crystal & space group & functional & result \\
\hline
CsK5Ru2O9 & Pnma & r²SCAN shifted to the HSE06 gap & calculated onset above band gap 0.01 eV; onset of direct absorption at 10 per μm 3.60 eV; direct absorption at 589 nm 6.0 per μm; efficiency of an ideal solar cell 0.5 μm thick by direct absorption 7.9 % \\
KAuPSe2S & C2/m & r²SCAN+rVV10 & electron density of states mass 0.66 m_e; effective density of conduction states at 300 K 1.3e+19 per cm³; distance to the next conduction band 0.54 eV; hole mass 0.82 m_e; hole density of states mass 1.6 m_e; effective density of valence states at 300 K 5e+19 per cm³ \\